formula & space group & case & functional & ε∞ used in AMSET \\
\hline
InGa2N3 & #36 & - & perturbation theory (r2SCAN) & 6.1 \\
RbSn3As3 & #62 & temperature: 900, bands: hse06, carriers: holes, doping: 19 & perturbation theory (r2SCAN) & 11.3 \\
As2Se3 & Pnma & - & perturbation theory (r2SCAN) & 14.3 \\
InSbS4 & #10 & - & perturbation theory (r2SCAN) & 7.6 \\
ordered CuIn0.5Al0.5Te0.5S1.5 & #1 & - & perturbation theory (r2SCAN) & 7.9 \\
β-Ga2O3 & - & - & perturbation theory (r2SCAN) & 3.8 \\
Sr3P2 & I-42d & - & perturbation theory (r2SCAN) & 7.8 \\